Calculated properties

tetragonal Ga$_{5}$InZn (P4/mmm, tetragonal) was studied in r2SCAN, where its energy above hull equals 134 meV/atom, its cohesive energy equals 2.45 eV/atom, its states at Fermi level equals 0.36 per eV per atom, its unenhanced Sommerfeld coefficient equals 6.02 mJ/(mol K²) and its density equals 6.53 g/cm³.
trigonal GaSi$_{3}$ (P$\bar{3}$, trigonal) was studied in PET-MAD, harmonic, at constant volume, on a structure that the potential relaxed and DFT didn't, where its harmonic heat capacity at 298 K by a learned potential equals 83.6 J/(mol K).
Within r2SCAN, BaCa2Au9 (R-3m) is found to have an energy above hull of 39 meV/atom, a cohesive energy of 3.68 eV/atom, a states at Fermi level of 0.36 per eV per atom, an unenhanced Sommerfeld coefficient of 10.1 mJ/(mol K²), a density of 12.71 g/cm³ and a formation energy with spin-orbit coupling of -0.604 eV/atom.
triclinic In$_{3}$Mg$_{4}$Sn$_{2}$ (P$\bar{1}$, triclinic) was studied in r2SCAN, where its energy above hull equals 91 meV/atom, its cohesive energy equals 2.37 eV/atom, its states at Fermi level equals 0.38 per eV per atom, its unenhanced Sommerfeld coefficient equals 8.19 mJ/(mol K²), its density equals 5.32 g/cm³ and its formation energy with spin-orbit coupling equals -0.084 eV/atom.
Within PBEsol+DMFT, the (100) facet of monoclinic Al$_{5}$Ti$_{2}$ (C2/m, monoclinic) (5.7 Å film) is found to have an electronic heat capacity coefficient γ of 24.304 mJ/(mol K²).
orthorhombic Mn$_{2}$NPt (Pmmn, orthorhombic) was studied in r2SCAN, where its energy above hull equals 110 meV/atom, its cohesive energy equals 4.80 eV/atom, its states at Fermi level equals 0.30 per eV per atom, its unenhanced Sommerfeld coefficient equals 2.80 mJ/(mol K²), its density equals 10.92 g/cm³ and its formation energy with spin-orbit coupling equals -0.551 eV/atom.
rhombohedral ordered AuGa$_{0.5}$Al$_{0.5}$ (R3m, rhombohedral) was studied in r2SCAN, where its energy above hull equals 121 meV/atom, its cohesive energy equals 3.51 eV/atom, its states at Fermi level equals 0.32 per eV per atom, its unenhanced Sommerfeld coefficient equals 1.50 mJ/(mol K²), its density equals 11.25 g/cm³ and its formation energy with spin-orbit coupling equals -0.201 eV/atom.
Within PBEsol+DMFT, orthorhombic Al$_{6}$LaNi$_{3}$Pt (Amm2, orthorhombic) is found to have an electronic heat capacity coefficient γ of 13.06 mJ/(mol K²).
tetragonal BaC$_{2}$Fe$_{2}$ (I4/mmm, tetragonal) (-3% biaxial strain in the (001) plane) was studied in PBEsol+DMFT, where its electronic heat capacity coefficient γ equals 14.155 mJ/(mol K²).
FeAuBr5 (C2/c) was studied in r²SCAN+U+rVV10, where its energy above hull equals 105 meV/atom, its states at Fermi level equals 0.08 per eV per atom, its unenhanced Sommerfeld coefficient equals 1.26 mJ/(mol K²), its density equals 4.99 g/cm³ and its formation energy with spin-orbit coupling equals -0.347 eV/atom.
orthorhombic In$_{9}$Sc$_{11}$Zn$_{4}$ (Cmmm, orthorhombic) was studied in r2SCAN, where its energy above hull equals 25 meV/atom, its cohesive energy equals 3.49 eV/atom, its states at Fermi level equals 0.51 per eV per atom, its unenhanced Sommerfeld coefficient equals 28.8 mJ/(mol K²) and its density equals 5.90 g/cm³.
Within r2SCAN, orthorhombic AlLaPt$_{4}$ (Cmmm, orthorhombic) is found to have an energy above hull of 0.0 meV/atom, a cohesive energy of 6.14 eV/atom, a states at Fermi level of 0.28 per eV per atom, an unenhanced Sommerfeld coefficient of 3.96 mJ/(mol K²), a density of 14.29 g/cm³ and a formation energy with spin-orbit coupling of -1.063 eV/atom.
Within PBEsol+DMFT, tetragonal Co$_{5}$P$_{2}$Y$_{2}$ (P4/mmm, tetragonal) (-1.5% biaxial strain in the (001) plane) is found to have an electronic heat capacity coefficient γ of 21.384 mJ/(mol K²).
orthorhombic Ba$_{3}$Cu$_{6}$LaO$_{14}$Y$_{2}$ (Fmm2, orthorhombic) was studied in r2SCAN, where its energy above hull equals 13 meV/atom, its cohesive energy equals 5.29 eV/atom, its states at Fermi level equals 0.06 per eV per atom, its unenhanced Sommerfeld coefficient equals 3.6 mJ/(mol K²) and its density equals 6.50 g/cm³.
orthorhombic MoNi$_{5}$Pt$_{6}$ (Cmmm, orthorhombic) was studied in r2SCAN, where its energy above hull equals 13 meV/atom, its cohesive energy equals 5.42 eV/atom, its states at Fermi level equals 0.94 per eV per atom, its unenhanced Sommerfeld coefficient equals 26.5 mJ/(mol K²), its density equals 16.07 g/cm³ and its formation energy with spin-orbit coupling equals -0.169 eV/atom.
Within r2SCAN, monoclinic Cu$_{2}$InSe$_{3}$ (Cc, monoclinic) is found to have an energy above hull of 0.0 meV/atom, a cohesive energy of 3.41 eV/atom, a states at Fermi level of 0.47 per eV per atom, an unenhanced Sommerfeld coefficient of 6.72 mJ/(mol K²) and a density of 5.77 g/cm³.
NiIrGa (P3m1) was studied in r2SCAN, where its energy above hull equals 34 meV/atom, its cohesive energy equals 5.16 eV/atom, its states at Fermi level equals 0.51 per eV per atom, its unenhanced Sommerfeld coefficient equals 3.63 mJ/(mol K²), its density equals 13.82 g/cm³ and its formation energy with spin-orbit coupling equals -0.278 eV/atom.
orthorhombic Co$_{3}$Ir$_{3}$Nb$_{2}$ (Amm2, orthorhombic) was studied in r2SCAN, where its energy above hull equals 33 meV/atom, its cohesive energy equals 6.41 eV/atom, its states at Fermi level equals 0.58 per eV per atom, its unenhanced Sommerfeld coefficient equals 10.88 mJ/(mol K²), its density equals 14.18 g/cm³ and its formation energy with spin-orbit coupling equals -0.361 eV/atom.
Within r2SCAN, monoclinic GaRhY$_{2}$ (P2$_{1}$/m, monoclinic) is found to have an energy above hull of 43 meV/atom, a cohesive energy of 4.91 eV/atom, a states at Fermi level of 0.87 per eV per atom, an unenhanced Sommerfeld coefficient of 8.16 mJ/(mol K²) and a density of 6.46 g/cm³.
tetragonal AuIrNi$_{6}$ (P4/mmm, tetragonal) (on the lattice of IrNi6Cu) was studied in PBEsol+DMFT, where its electronic heat capacity coefficient γ equals 47.424 mJ/(mol K²).
CsAm2Cl8 (C2/m) was studied in r²SCAN+rVV10, where its energy above hull equals 16 meV/atom, its cohesive energy equals 3.71 eV/atom, its states at Fermi level equals 0.63 per eV per atom, its unenhanced Sommerfeld coefficient equals 16.2 mJ/(mol K²), its density equals 5.15 g/cm³ and its formation energy with spin-orbit coupling equals -2.252 eV/atom.
monoclinic Ag$_{2}$Cu$_{5}$NiRu$_{4}$ (Cm, monoclinic) was studied in PBEsol+DMFT, where its electronic heat capacity coefficient γ equals 58.85 mJ/(mol K²).
Within r2SCAN, Ca3ZrZn4 (P4/mmm) is found to have an energy above hull of 46 meV/atom, a cohesive energy of 2.45 eV/atom, a states at Fermi level of 0.57 per eV per atom, an unenhanced Sommerfeld coefficient of 10.72 mJ/(mol K²) and a density of 4.37 g/cm³.
cubic HfIr$_{2}$Zn (Fm$\bar{3}$m, cubic) was studied in r²SCAN, harmonic, at constant volume, where its harmonic heat capacity at 298 K by r2SCAN equals 95.6 J/(mol K).
hexagonal cobalt carbodiimide (CoCN$_{2}$) (P6$_{3}$/mmc, hexagonal) was studied in PBEsol+DMFT, where its electronic heat capacity coefficient γ equals 5.560 mJ/(mol K²).
Within r2SCAN, tetragonal In$_{7}$Pt$_{2}$Sc (I4/mmm, tetragonal) is found to have an energy above hull of 40 meV/atom, a cohesive energy of 3.70 eV/atom, a states at Fermi level of 0.38 per eV per atom, an unenhanced Sommerfeld coefficient of 9.0 mJ/(mol K²), a density of 9.16 g/cm³ and a formation energy with spin-orbit coupling of -0.472 eV/atom.
Within PBEsol+DMFT, orthorhombic C$_{4}$CrMo$_{2}$Ti (Pmm2, orthorhombic) is found to have an electronic heat capacity coefficient γ of 18.616 mJ/(mol K²).
Within r2SCAN, cubic GaIrRuV (F$\bar{4}$3m, cubic) is found to have an energy above hull of 35 meV/atom, a cohesive energy of 5.75 eV/atom, a states at Fermi level of 0.68 per eV per atom, an unenhanced Sommerfeld coefficient of 6.40 mJ/(mol K²), a density of 12.65 g/cm³ and a formation energy with spin-orbit coupling of -0.514 eV/atom.
Within r2SCAN, Sn2TaNbS4 (P-6m2) is found to have an energy above hull of 1 meV/atom, a cohesive energy of 5.06 eV/atom, a states at Fermi level of 0.27 per eV per atom, an unenhanced Sommerfeld coefficient of 5.04 mJ/(mol K²), a density of 6.30 g/cm³ and a formation energy with spin-orbit coupling of -0.960 eV/atom.
Within r2SCAN, CrRh<sub>2</sub>Pd (P4/mmm) is found to have an energy above hull of 64 meV/atom, a cohesive energy of 4.71 eV/atom, a states at Fermi level of 0.92 per eV per atom, an unenhanced Sommerfeld coefficient of 8.68 mJ/(mol K²) and a density of 10.93 g/cm³.
tetragonal PtScSr (P4/nmm, tetragonal) was studied in r²SCAN+rVV10, harmonic, at constant volume, where its harmonic heat capacity at 298 K by r2SCAN equals 72.0 J/(mol K).
trigonal AgAuNiSn (P3m1, trigonal) (at 2.5 GPa) was studied in PBEsol+DMFT, where its electronic heat capacity coefficient γ equals 3.920 mJ/(mol K²).